Computed values

* SrZr(PO4)2 (P-1, no. 2), Al_{Zr}, at the allowed chemical potentials that minimize its formation energy: r²SCAN with HSE06 band edges (remark: further charges may be stable) defect formation energy ΔH_D,q (q = 0, E_F = E_V) 1.57 eV, defect formation energy ΔH_D,q (q = -1, E_F = E_V) 3.44 eV